Simulation summary

orthorhombic Ir4 Sc1 Zr3 in No. 47 by r2SCAN (remark: metallic, and in good metals electrons carry most of the heat) => bulk over shear modulus 3.58, longitudinal sound speed 4.57 km/s, transverse sound speed 2.06 km/s, mean sound speed 2.32 km/s, Debye temperature 266 K, minimum lattice thermal conductivity 0.72 W/(m K)
triclinic Cs2 N4 Ni1 O12 in No. 2 by r2SCAN+U and HSE06 => highest polar longitudinal frequency 1565 cm-1
tetragonal Cl7 Cr2 Rb3 in No. 139 by HSE06 => calculated gap of one spin 6.26 eV
RuAl (110)/Al2O3 (01−12) (corundum type) by r2SCAN+rVV10 => spacing 2.04 Å
tetragonal B2 Fe4 Mn1 P1 in No. 140, neutral boron vacancy defect (Vac_B), B-rich growth conditions by r2SCAN => unrelaxed formation energy 1.40 eV, change of net moment 0.5 μB
tetragonal O4 Pt1 Te1 in No. 82 by r2SCAN => mean electron mass 0.61 electron masses
GeTeBr in C2/m by r2SCAN+rVV10 shifted to the HSE06 gap => calculated onset above band gap 0.38 eV, onset of direct absorption at 10 per μm 1.76 eV, efficiency of an ideal solar cell 0.5 μm thick by direct absorption 21.0 %
monoclinic K1 Na1 O3 Ti1 in No. 15 by r2SCAN => elastic constant (C46) -8.7 GPa
Dion–Jacobson layered perovskite CsBa2Nb3O10 by r2SCAN => field gradient Vzz (Cs) 2.04 ×10²¹ V/m², field gradient's asymmetry (Cs) 0.00, quadrupole coupling size (Cs) 0.169 MHz, highest NQR line (Cs) 0.036 MHz, field gradient Vzz (Ba) 2.43 ×10²¹ V/m², field gradient's asymmetry (Ba) 0.00
Sc3In2N5 in C2/m by r2SCAN => net moment 0.00 μB per atom
triclinic Ca1 La3 Y3 in No. 2 by r2SCAN => shear modulus 17.3 GPa, Young's modulus 43.0 GPa, Poisson ratio 0.24, density 4.66 g/cm³, hydrostatic bulk modulus 28.0 GPa, universal anisotropy index 0.17
tetragonal B1 Ga1 Ni5 in No. 123 by r2SCAN => net moment 0.18 μB per atom
tetragonal Ba2 F6 Mg1 in No. 139, n-type conduction by r2SCAN + spin-orbit coupling => Seebeck coefficient at 300 K (doping 1e+18 per cm³) -444 μV/K, Seebeck coefficient at 300 K (doping 1e+19 per cm³) -251 μV/K, Seebeck coefficient at 300 K (doping 1e+20 per cm³) -91 μV/K, Seebeck coefficient at 300 K (doping 1e+21 per cm³) -29 μV/K
orthorhombic Ga1 Hf3 Rh6 Zn2 in No. 71 by PBEsol => volume 14.9 Å³ per atom
Sr2V0.267Fe0.733O4 in No. 139, substitutionally disordered alloy by r2SCAN+U => mixing energy -26.1 meV/atom, interaction parameter -0.933 eV per shared site, net spin moment 0.46 μB/atom, density 5.23 g/cm³, volume above Vegard's law 0.7 %
amorphous Hf12.5Al25O62.5, hydrogen interstitial (H_i), ⟨…⟩ over sites by HSE06 (remark: this method failed its lab check; a learned potential made the glass) => transition level above valence band (+1/-1) 3.97 eV, transition level below conduction band (+1/-1) 1.76 eV